Calculated properties

Formula & Symmetry & Theory & Result \\
\hline
Ga3P2As & C222 & PBE & unit cell volume (Z = 4) 522.1 Å³ \\
Ag$_{2}$GaBS$_{4}$ & C2 & r²SCAN & unit cell volume (Z = 2) 299.9 Å³ \\
PbCu$_{2}$O$_{2}$ & I4$_{1}$/amd & PBEsol & unit cell volume 293.9 Å³; number of atoms in the cell 20 \\
PdCu$_{4}$ & C2/m & PBEsol & unit cell volume 120.7 Å³; number of formula units Z 2; volume per atom 12.07 Å³ \\
TiO2 & P42/nmc & LAK & unit cell volume (Z = 2) 60.70 Å³ \\
Sc4PtCu2Ga & R-3m & r²SCAN & unit cell volume (hexagonal axes, Z = 3) 421.8 Å³ \\
LiAs4O6I & P6/mmm & r2SCAN+rVV10 & unit cell volume 211.7 Å³; number of atoms in the cell 12; volume per atom 17.64 Å³ \\
LaYGa$_{2}$O$_{6}$ & R32 & PBEsol & unit cell volume (hexagonal axes, 30 atoms) 340.2 Å³ \\
Pd$_{5}$In & P-6m2 & r²SCAN & unit cell volume (Z = 1) 95.98 Å³ \\
WPd12 & Im-3 & PET-MAD-S 1.6 (machine-learned potential) & unit cell volume (Z = 2) 406.2 Å³ \\
CTAS (Ca$_{3}$Al$_{3}$Si$_{2}$TaO$_{14}$) & - & r²SCAN & unit cell volume (Z = 1) 274.5 Å³ \\
Lu$_{2}$BiSbO$_{6}$ & R3 & PBEsol & unit cell volume (hexagonal axes) 460.1 Å³; number of atoms in the cell 30 \\
PbSi$_{3}$C$_{2}$Ge$_{2}$ & R3m & GFN1-xTB (tight binding) & unit cell volume (hexagonal axes, 24 atoms) 416.5 Å³; volume per atom 17.35 Å³ \\
Ga2TiO2 & Cm & r²SCAN & unit cell volume 603.2 Å³; number of atoms in the cell 40 \\
CsCdCoH$_{6}$ & P312 & AM05 & unit cell volume (9 atoms) 121.5 Å³ \\
Sc2Cu2S5 & P42/m & PET-OMat-S (machine-learned potential) & unit cell volume 335.0 Å³; number of atoms in the cell 18 \\
InAlSe$_{3}$ & Cc & HSE06 & unit cell volume 559.2 Å³; number of atoms in the cell 20 \\
ZnGeAl & P4mm & PBE & unit cell volume (3 atoms) 54.77 Å³; volume per atom 18.26 Å³ \\
MgCdO2 & R-3m & HSEsol & unit cell volume (hexagonal axes) 130.6 Å³; number of atoms in the cell 12 \\
WNb$_{10}$ & C2/m & PET-OMat-S (machine-learned potential) & unit cell volume (22 atoms) 397.6 Å³ \\
Cr3Si-type Nb$_{3}$Sb & - & LDA & unit cell volume 142.2 Å³; number of atoms in the cell 8; volume per atom 17.78 Å³ \\
Li$_{2}$MoO$_{3}$(TeO$_{3}$) & R3 & r2SCAN+rVV10 & unit cell volume (hexagonal axes, 30 atoms) 345.6 Å³ \\
Mg$_{3}$HgF$_{8}$ & P2/m & PBE & unit cell volume 157.0 Å³; number of formula units Z 1 \\
TiNb$_{4}$Mo & P-3m1 & r²SCAN & unit cell volume (Z = 1) 103.9 Å³; volume per atom 17.31 Å³ \\
Ca$_{3}$Pd$_{2}$Zn$_{3}$ & Cmcm & r²SCAN & unit cell volume (Z = 4) 692.5 Å³ \\
Cd$_{2}$HgSTe$_{2}$ & Imm2 & PBEsol & unit cell volume 370.0 Å³; number of atoms in the cell 12; volume per atom 30.83 Å³ \\
Mg2Hg2SSe3 & P3m1 & HSE06 & unit cell volume (8 atoms) 216.1 Å³ \\
HfFeIrAl & F-43m & TM & unit cell volume 229.0 Å³; number of atoms in the cell 16 \\
PbAg$_{2}$C$_{2}$O$_{6}$ & P-3 & r2SCAN+rVV10 & unit cell volume 154.5 Å³; number of atoms in the cell 11 \\
Ir$_{2}$Co$_{3}$Ag & P3m1 & r²SCAN & unit cell volume 79.59 Å³; number of formula units Z 1 \\
LuTeH & P-6m2 & PBEsol & unit cell volume (3 atoms) 52.64 Å³ \\
BaScCu$_{2}$Si$_{2}$ & P-3m1 & r²SCAN & unit cell volume (6 atoms) 120.3 Å³ \\